First-principles data

We ran r2SCAN on Ti5Ag (Cmmm) and found that its G-modulus is 45.9 GPa, its modulus of elasticity in tension is 121 GPa, its ν is 0.32, its mass density is 5.54 g/cc, its bulk modulus is 114 GPa and its AU is 1.2.